Computed values

K5NaO2S (Cm); DFT (PBEsol); mean interatomic distance between potassium and its 2 nearest neighbouring atoms: 2.572 Å; mean interatomic distance between sodium and its 2 nearest neighbouring atoms: 2.281 Å